At the r²SCAN+rVV10 level, Ra3AsI3 in No. 214 shows a mass per unit volume of 5.42 g/cm^3, a signed distance to the hull of all other phases (positive above) of 46 meV atom⁻¹ and a cohesive energy Ec of 3.54 eV per atom.

According to r²SCAN, D022 HfGa3 has a mass per unit volume of 9.59 g/cm^3, a signed distance to the hull of all other phases (positive above) of -37 meV atom⁻¹, a cohesive energy Ec of 4.13 eV per atom and a density of states at the Fermi level of 0.24 per eV per atom.

At the GGA-PBEsol level, B1 magnesium oxide (under uniaxial strain of +0.8% in the [001] direction) shows a mass per unit volume of 3.573 g/cm^3, an average distance from each atom to its closest neighbor of 2.101 Å, a smallest first-neighbour distance of oxygen of 2.101 Å, a distance from O to its farthest first-shell neighbor of 2.122 Å and a mean transverse strain ε_trans of -0.184 %. As measured, unstrained MgO (rock salt, Fm-3m) has a density of 3.584 g/cm³ (298 K, X-ray density).

According to r²SCAN, Ta2CP in No. 194 has a mass per unit volume of 12.47 g/cm^3, a cohesive energy Ec of 7.56 eV per atom and a density of states at the Fermi level of 0.29 per eV per atom.

According to r²SCAN+rVV10, La2NbReN6 in No. 4 has a mass per unit volume of 8.15 g/cm^3, a signed distance to the hull of all other phases (positive above) of -17 meV atom⁻¹ and a cohesive energy Ec of 6.43 eV per atom.

According to GGA-PBE, L12 Ni3Sn has a mass per unit volume of 9.40 g/cm^3, a signed distance to the hull of all other phases (positive above) of -18 meV atom⁻¹, a cohesive energy Ec of 4.54 eV per atom and a density of states at the Fermi level of 0.53 per eV per atom.

According to GGA-PBE, pyrite-type SiP2 in Pa-3 has a mass per unit volume of 3.16 g/cm^3, a signed distance to the hull of all other phases (positive above) of 11 meV atom⁻¹, a cohesive energy Ec of 3.98 eV per atom and a density of states at the Fermi level of 0.14 per eV per atom.

According to r²SCAN+rVV10, Th2SiTe2 in R-3m has a mass per unit volume of 7.22 g/cm^3 and a cohesive energy Ec of 5.55 eV per atom.

According to r²SCAN+rVV10, Bi2CrS4Cl in C2/m has a mass per unit volume of 6.00 g/cm^3, a signed distance to the hull of all other phases (positive above) of 7 meV atom⁻¹ and a cohesive energy Ec of 3.59 eV per atom.

According to r²SCAN, LiMnPdGe in No. 216 has a mass per unit volume of 7.10 g/cm^3, a cohesive energy Ec of 3.62 eV per atom and a density of states at the Fermi level of 0.229 per eV per atom.

According to r²SCAN, Mg2MnSbN in P4/mmm has a mass per unit volume of 4.94 g/cm^3 and a cohesive energy Ec of 3.41 eV per atom.

According to r²SCAN+rVV10, Cs2SrCaBi2 in No. 26 has a mass per unit volume of 5.22 g/cm^3, a signed distance to the hull of all other phases (positive above) of 32 meV atom⁻¹ and a cohesive energy Ec of 2.69 eV per atom.

According to r²SCAN, CeOF2 in Pnma has a mass per unit volume of 5.94 g/cm^3 and a cohesive energy Ec of 6.00 eV per atom.

According to GGA-PBE, Lu2RhAl2 in Immm has a mass per unit volume of 8.26 g/cm^3, a signed distance to the hull of all other phases (positive above) of 92 meV atom⁻¹, a cohesive energy Ec of 4.81 eV per atom and a density of states at the Fermi level of 0.55 per eV per atom.

At the r²SCAN+rVV10 level, CsSiI3 in No. 160 shows a mass per unit volume of 4.42 g/cm^3, a signed distance to the hull of all other phases (positive above) of 120 meV atom⁻¹ and a cohesive energy Ec of 2.80 eV per atom.

At the r²SCAN level, NaPd in No. 187 shows a mass per unit volume of 6.27 g/cm^3, a cohesive energy Ec of 2.65 eV per atom and a density of states at the Fermi level of 0.297 per eV per atom.

At the r²SCAN level, Y2AuIn in No. 225 shows a mass per unit volume of 8.13 g/cm^3, a signed distance to the hull of all other phases (positive above) of 63 meV atom⁻¹, a cohesive energy Ec of 4.24 eV per atom and a density of states at the Fermi level of 0.51 per eV per atom.

According to r²SCAN+U, Cr2F5 (chromium(II,III) fluoride) in No. 69 has a mass per unit volume of 3.13 g/cm^3.

At the GGA-PBE level, Cs3TaTe4 in No. 161 shows a mass per unit volume of 4.51 g/cm^3 and a cohesive energy Ec of 3.33 eV per atom.

According to r²SCAN+rVV10, BaBiF6 in No. 5 has a mass per unit volume of 6.60 g/cm^3, a signed distance to the hull of all other phases (positive above) of 44 meV atom⁻¹ and a cohesive energy Ec of 4.32 eV per atom.

According to r²SCAN+rVV10, Li3BN2 in P42/mnm has a mass per unit volume of 1.80 g/cm^3, a signed distance to the hull of all other phases (positive above) of -201 meV atom⁻¹ and a cohesive energy Ec of 4.44 eV per atom. Measurements on Li3BN2 (α, tetragonal, P42212) find a density of 1.747 g/cm³ (calculated from X-ray cell).

At the r²SCAN level, Be2NH in Pna21 shows a mass per unit volume of 1.82 g/cm^3, a signed distance to the hull of all other phases (positive above) of 164 meV atom⁻¹ and a cohesive energy Ec of 4.31 eV per atom.

At the GGA-PBEsol level, NaLi7Se4 in No. 215 shows a mass per unit volume of 2.839 g/cm^3, an average distance from each atom to its closest neighbor of 2.609 Å, an a-axis lattice constant of 6.097 Å, a mean bond length at the Li site for 4-fold coordination of 2.628 Å and a mean bond length at the Na site for 4-fold coordination of 2.734 Å.

According to r²SCAN, Heusler Cu2HfAl in No. 225 has a mass per unit volume of 9.45 g/cm^3, a cohesive energy Ec of 4.79 eV per atom and a density of states at the Fermi level of 0.28 per eV per atom.